Calculated properties

We ran DFT-r2SCAN on MnLi4O2F3 [#12] and found that its magnetic moment is 0.00 μB/formula unit.